{"compound": "Ta2HfC3", "space_group": "Immm, no. 71", "method": "DFT (r2SCAN)", "magnetic moment per formula unit [μB]": 0.00}